{"formula": "YCoB4", "sg": "No. 139", "xc": "DFT-r2SCAN", "reflectance at 450 nm [%]": 43, "reflectance at 550 nm [%]": 50, "reflectance at 633 nm [%]": 53, "reflectance at 650 nm [%]": 52}
{"formula": "ordered BaAg2In0.5Ga1.5", "sg": "No. 115", "xc": "DFT-r2SCAN", "reflectance at 450 nm [%]": 60, "reflectance at 550 nm [%]": 69, "reflectance at 633 nm [%]": 67, "reflectance at 650 nm [%]": 68}
{"formula": "Co2NiRh", "sg": "No. 51", "xc": "DFT-r2SCAN", "reflectance at 450 nm [%]": 66, "reflectance at 550 nm [%]": 66, "reflectance at 633 nm [%]": 68, "reflectance at 650 nm [%]": 68}
{"formula": "Ba4LaSe5", "sg": "No. 139", "xc": "r²SCAN+rVV10", "reflectance at 450 nm [%]": 18, "reflectance at 550 nm [%]": 13, "reflectance at 633 nm [%]": 11, "reflectance at 650 nm [%]": 10}
{"formula": "LaNiCu2", "sg": "Cmcm", "xc": "DFT-r2SCAN", "reflectance at 450 nm [%]": 48, "reflectance at 550 nm [%]": 53, "reflectance at 633 nm [%]": 53, "reflectance at 650 nm [%]": 54}
{"formula": "NbPdAuZn", "sg": "P4mm", "xc": "DFT-r2SCAN", "reflectance at 450 nm [%]": 42, "reflectance at 550 nm [%]": 57, "reflectance at 633 nm [%]": 64, "reflectance at 650 nm [%]": 66}
{"formula": "YNiCu", "sg": "No. 51", "xc": "DFT-r2SCAN", "reflectance at 450 nm [%]": 55, "reflectance at 550 nm [%]": 59, "reflectance at 633 nm [%]": 60, "reflectance at 650 nm [%]": 60}
{"formula": "Y8Ge3CTe4", "sg": "R-3m", "xc": "r²SCAN+rVV10", "reflectance at 450 nm [%]": 34, "reflectance at 550 nm [%]": 34, "reflectance at 633 nm [%]": 38, "reflectance at 650 nm [%]": 38}
{"formula": "CaRu2B6", "sg": "No. 71", "xc": "DFT-r2SCAN", "reflectance at 450 nm [%]": 41, "reflectance at 550 nm [%]": 51, "reflectance at 633 nm [%]": 54, "reflectance at 650 nm [%]": 54}
{"formula": "Ca3Zn4Al2", "sg": "C2/m", "xc": "DFT-r2SCAN", "reflectance at 450 nm [%]": 57, "reflectance at 550 nm [%]": 64, "reflectance at 633 nm [%]": 67, "reflectance at 650 nm [%]": 67}
{"formula": "V2CSe2", "sg": "No. 166", "xc": "r²SCAN+rVV10", "reflectance at 450 nm [%]": 47, "reflectance at 550 nm [%]": 47, "reflectance at 633 nm [%]": 45, "reflectance at 650 nm [%]": 45}
{"formula": "LaNiC", "sg": "No. 2", "xc": "DFT-r2SCAN", "reflectance at 450 nm [%]": 41, "reflectance at 550 nm [%]": 45, "reflectance at 633 nm [%]": 46, "reflectance at 650 nm [%]": 45}
{"formula": "YCu4Zn8", "sg": "No. 139", "xc": "DFT-r2SCAN", "reflectance at 450 nm [%]": 52, "reflectance at 550 nm [%]": 64, "reflectance at 633 nm [%]": 70, "reflectance at 650 nm [%]": 70}
{"formula": "FeCo3", "sg": "No. 129", "xc": "DFT-r2SCAN", "reflectance at 450 nm [%]": 51, "reflectance at 550 nm [%]": 48, "reflectance at 633 nm [%]": 53, "reflectance at 650 nm [%]": 54}
{"formula": "Ca3Zn3Al", "sg": "No. 12", "xc": "DFT-r2SCAN", "reflectance at 450 nm [%]": 58, "reflectance at 550 nm [%]": 64, "reflectance at 633 nm [%]": 68, "reflectance at 650 nm [%]": 68}
{"formula": "YNiAl", "sg": "No. 57", "xc": "DFT-r2SCAN", "reflectance at 450 nm [%]": 45, "reflectance at 550 nm [%]": 52, "reflectance at 633 nm [%]": 55, "reflectance at 650 nm [%]": 55}
{"formula": "Y2IrPd", "sg": "Fm-3m", "xc": "DFT-r2SCAN", "reflectance at 450 nm [%]": 37, "reflectance at 550 nm [%]": 52, "reflectance at 633 nm [%]": 60, "reflectance at 650 nm [%]": 60}
{"formula": "HfRh", "sg": "Pm-3m", "xc": "DFT-r2SCAN", "reflectance at 450 nm [%]": 30, "reflectance at 550 nm [%]": 27, "reflectance at 633 nm [%]": 60, "reflectance at 650 nm [%]": 64}
{"formula": "BaRhZn2", "sg": "No. 166", "xc": "DFT-r2SCAN", "reflectance at 450 nm [%]": 57, "reflectance at 550 nm [%]": 53, "reflectance at 633 nm [%]": 57, "reflectance at 650 nm [%]": 57}
{"formula": "Ti2Rh5Pt", "sg": "No. 55", "xc": "DFT-r2SCAN", "reflectance at 450 nm [%]": 72, "reflectance at 550 nm [%]": 64, "reflectance at 633 nm [%]": 66, "reflectance at 650 nm [%]": 67}
{"formula": "Ca3Pt4Sn4", "sg": "No. 217", "xc": "DFT-r2SCAN", "reflectance at 450 nm [%]": 49, "reflectance at 550 nm [%]": 50, "reflectance at 633 nm [%]": 52, "reflectance at 650 nm [%]": 52}
{"formula": "TiTa2Al2", "sg": "No. 127", "xc": "DFT-r2SCAN", "reflectance at 450 nm [%]": 47, "reflectance at 550 nm [%]": 45, "reflectance at 633 nm [%]": 45, "reflectance at 650 nm [%]": 46}
{"formula": "Nb3Mo3SnSi", "sg": "No. 146", "xc": "DFT-r2SCAN", "reflectance at 450 nm [%]": 57, "reflectance at 550 nm [%]": 59, "reflectance at 633 nm [%]": 59, "reflectance at 650 nm [%]": 58}
{"formula": "Y2Pd21Si6", "sg": "No. 225", "xc": "DFT-r2SCAN", "reflectance at 450 nm [%]": 48, "reflectance at 550 nm [%]": 54, "reflectance at 633 nm [%]": 59, "reflectance at 650 nm [%]": 60}
{"formula": "HfOs2", "sg": "P63/mmc", "xc": "DFT-r2SCAN", "reflectance at 450 nm [%]": 60, "reflectance at 550 nm [%]": 60, "reflectance at 633 nm [%]": 63, "reflectance at 650 nm [%]": 62}
{"formula": "ScPdAuAl", "sg": "No. 216", "xc": "DFT-r2SCAN", "reflectance at 450 nm [%]": 30, "reflectance at 550 nm [%]": 45, "reflectance at 633 nm [%]": 68, "reflectance at 650 nm [%]": 72}
{"formula": "Ca8CuSn2", "sg": "No. 12", "xc": "DFT-r2SCAN", "reflectance at 450 nm [%]": 47, "reflectance at 550 nm [%]": 47, "reflectance at 633 nm [%]": 49, "reflectance at 650 nm [%]": 49}
{"formula": "BaMgZnIn2", "sg": "I-4m2", "xc": "DFT-r2SCAN", "reflectance at 450 nm [%]": 52, "reflectance at 550 nm [%]": 59, "reflectance at 633 nm [%]": 56, "reflectance at 650 nm [%]": 55}
{"formula": "Ta2CTeS", "sg": "No. 156", "xc": "r²SCAN+rVV10", "reflectance at 450 nm [%]": 33, "reflectance at 550 nm [%]": 51, "reflectance at 633 nm [%]": 42, "reflectance at 650 nm [%]": 43}
{"formula": "Ca2Pd5Au12", "sg": "No. 166", "xc": "DFT-r2SCAN", "reflectance at 450 nm [%]": 53, "reflectance at 550 nm [%]": 53, "reflectance at 633 nm [%]": 58, "reflectance at 650 nm [%]": 58}
{"formula": "Sr7Pt3", "sg": "No. 62", "xc": "DFT-r2SCAN", "reflectance at 450 nm [%]": 36, "reflectance at 550 nm [%]": 56, "reflectance at 633 nm [%]": 57, "reflectance at 650 nm [%]": 57}
{"formula": "Cu3MgFe2O8", "sg": "No. 166", "xc": "r²SCAN+U", "reflectance at 450 nm [%]": 23, "reflectance at 550 nm [%]": 31, "reflectance at 633 nm [%]": 23, "reflectance at 650 nm [%]": 22}